Calculated properties

r2SCAN+rVV10 run on W3MoS8 (space group P-6m2, no. 187), for T = 600 K finished: cubic forces at classical thermal displacements percent of harmonic = 17, four phonon percent of heat carrying phonons scattering = 10, tunnelling percent of conductivity = 0.00